Calculated properties

Within GGA-PBEsol, orthorhombic Ti$_5$WCuGe in Pmm2 is found to have a conventional cell volume of 120.5 Å³ and a number of atoms in the cell of 8. rhombohedral In$_5$P$_4$Sb in R3m was studied in GGA-PBEsol, where its conventional cell volume (hexagonal axes) equals 812.9 Å³, its number of formula units Z equals 3 and its volume per atom equals 27.10 Å³. tetragonal LaOCl in P4/nmm was studied in GGA-PBEsol, where its conventional cell volume equals 113.5 Å³, its number of atoms in the cell equals 6 and its volume per atom equals 18.92 Å³. hexagonal Sc$_3$NiGa$_3$Ge$_2$ in P$\bar{6}$2m was studied in vdW-DF-cx, where its conventional cell volume equals 151.3 Å³ and its number of formula units Z equals 1. Ca2Au5Al2 in P4/mmm was studied in GGA-PBEsol, where its conventional cell volume (Z = 1) equals 179.6 Å³. Within r2SCAN+rVV10, triclinic SnSb$_3$S$_3$Br$_5$ in P1 is found to have a conventional cell volume of 338.3 Å³ and a number of atoms in the cell of 12. Within HSE06 hybrid DFT, L10 VIr is found to have a conventional cell volume of 26.86 Å³, a number of atoms in the cell of 2 and a volume per atom of 13.43 Å³. CsLiNb2O6 in P4/mmm was studied in MACE-MPA-0 (machine-learned potential), where its conventional cell volume equals 135.8 Å³ and its number of atoms in the cell equals 10. LaGaO3 in Imma was studied in SevenNet-0+D3(BJ) (machine-learned potential), where its conventional cell volume (Z = 4) equals 238.2 Å³ and its volume per atom equals 11.91 Å³. monoclinic AlCu in P2$_1$/m was studied in GGA-PBEsol, where its conventional cell volume equals 53.18 Å³ and its number of atoms in the cell equals 4. TaNbN in P4/nmm was studied in r2SCAN meta-GGA, where its conventional cell volume (Z = 2) equals 78.57 Å³. orthorhombic Y$_6$Co$_2$Sn in Immm was studied in GGA-PBE, where its conventional cell volume (Z = 4) equals 911.5 Å³. tetragonal LaOBiTe$_2$ in P4/nmm was studied in r2SCAN+rVV10, where its conventional cell volume (Z = 2) equals 290.4 Å³ and its volume per atom equals 29.04 Å³. Within PET-OMat-S+D3(BJ) (machine-learned potential), chalcopyrite copper indium selenide is found to have a conventional cell volume (Z = 4) of 389.4 Å³. TaNbAsP in Cm was studied in rev-vdW-DF2, where its conventional cell volume equals 269.3 Å³, its number of formula units Z equals 4 and its volume per atom equals 16.83 Å³. cubic PtTi$_7$ in Fm$\bar{3}$m was studied in EAM (force field), where its conventional cell volume equals 556.2 Å³ and its number of atoms in the cell equals 32. Within PET-OMat-S (machine-learned potential), Al2Ga2PAs3 in Pmm2 is found to have a conventional cell volume (8 atoms) of 183.4 Å³ and a volume per atom of 22.93 Å³. Within r2SCAN meta-GGA, Rh2CuPb in Fm-3m is found to have a conventional cell volume (16 atoms) of 245.3 Å³ and a volume per atom of 15.33 Å³. Mg2ZnP2 in P2/m was studied in r2SCAN+rVV10, where its conventional cell volume (Z = 2) equals 181.6 Å³. Within GGA-PBEsol, cubic PaN$_2$ in Fm$\bar{3}$m is found to have a conventional cell volume (12 atoms) of 155.0 Å³ and a volume per atom of 12.92 Å³. Within GGA-PBEsol, rhombohedral Sc$_2$O$_3$ (scandium sesquioxide) in R$\bar{3}$c is found to have a conventional cell volume (hexagonal axes, 30 atoms) of 345.3 Å³ and a volume per atom of 11.51 Å³. tetragonal MgCoO$_2$ in P4/mmm was studied in r2SCAN+U, where its conventional cell volume equals 37.92 Å³ and its number of formula units Z equals 1. trigonal Ca$_2$SnTe$_3$ in P$\bar{3}$m1 was studied in HSE06+D3, where its conventional cell volume equals 367.4 Å³ and its number of atoms in the cell equals 12. Within PET-OMat-S (machine-learned potential), rhombohedral ErScO$_2$ in R$\bar{3}$m is found to have a conventional cell volume (hexagonal axes, 12 atoms) of 197.9 Å³. orthorhombic CdCl$_2$ (cadmium dichloride) in Pbcn was studied in r2SCAN meta-GGA, where its conventional cell volume equals 296.0 Å³ and its number of formula units Z equals 4. cubic Th$_3$Cd$_2$C in P4$_1$32 was studied in GGA-PBEsol, where its conventional cell volume (Z = 4) equals 559.9 Å³ and its volume per atom equals 23.33 Å³. rhombohedral SrAl$_2$SnO$_6$ in R32 was studied in MACE-MPA-0+D3(BJ) (machine-learned potential), where its conventional cell volume (hexagonal axes, Z = 3) equals 317.9 Å³. Within r2SCAN+SOC, Hf3Ti2W in Cmmm is found to have a conventional cell volume (Z = 2) of 233.7 Å³ and a volume per atom of 19.48 Å³. rhombohedral LuHfN$_2$ in R$\bar{3}$m was studied in mBEEF, where its conventional cell volume (hexagonal axes) equals 147.1 Å³ and its number of atoms in the cell equals 12. trigonal BeCd$_5$Se$_2$Te$_4$ in P3m1 was studied in GGA-PBEsol, where its conventional cell volume equals 360.6 Å³, its number of atoms in the cell equals 12 and its volume per atom equals 30.05 Å³. rhombohedral BaZrAs$_2$ in R$\bar{3}$m was studied in r2SCAN+rVV10, where its conventional cell volume (hexagonal axes, 12 atoms) equals 319.9 Å³. cubic Ru$_2$ZnSi in Fm$\bar{3}$m was studied in r2SCAN meta-GGA, where its conventional cell volume equals 203.5 Å³ and its number of atoms in the cell equals 16.